Calculated properties

Task: estimate the r2SCAN result for Sr2Mg2Ga (C2/c).
Answer: shear modulus 16.3 GPa, elastic modulus 40.8 GPa, Poisson ratio 0.25, ρ 3.15 g/cm^3, bulk modulus B 27.6 GPa and universal elastic anisotropy index 0.70

Q: What does r2SCAN give for FeNb2 (I4/mcm, #140)?
A: The shear modulus is 54.0 GPa, the elastic modulus is 147 GPa, the Poisson ratio is 0.36, the ρ is 8.40 g/cm^3, the bulk modulus B is 178 GPa and the universal elastic anisotropy index is 0.08.

Task: estimate the r2SCAN result for AgSr2O2F (R-3m, #166).
Answer: shear modulus 15.5 GPa, elastic modulus 42.8 GPa, Poisson ratio 0.38, ρ 4.81 g/cm^3, bulk modulus B 58.9 GPa and universal elastic anisotropy index 0.16

Task: estimate the r2SCAN result for CoDySi (Pnma, #62).
Answer: shear modulus 62.0 GPa, elastic modulus 153 GPa, Poisson ratio 0.23, ρ 8.37 g/cm^3, bulk modulus B 91.6 GPa and universal elastic anisotropy index 1.5

Task: estimate the r2SCAN result for Ni8ZrMg3 (R3m, #160).
Answer: shear modulus 72.5 GPa, elastic modulus 187 GPa, Poisson ratio 0.29, ρ 6.76 g/cm^3, bulk modulus B 151 GPa and universal elastic anisotropy index 0.18

Task: estimate the r2SCAN result for In2CuMg (Cmcm, #63).
Answer: shear modulus 27.6 GPa, elastic modulus 72.8 GPa, Poisson ratio 0.32, ρ 6.56 g/cm^3, bulk modulus B 66.7 GPa and universal elastic anisotropy index 0.96

Q: What does r2SCAN give for AlSc7 (P-6m2, #187)?
A: The shear modulus is 28 GPa and the elastic modulus is 72 GPa.

Q: What does r2SCAN give for Pd3Ni3Mn2 (Pmmm, #47)?
A: The shear modulus is 77.8 GPa, the elastic modulus is 203 GPa, the Poisson ratio is 0.30, the ρ is 9.58 g/cm^3, the bulk modulus B is 171 GPa and the universal elastic anisotropy index is 1.0.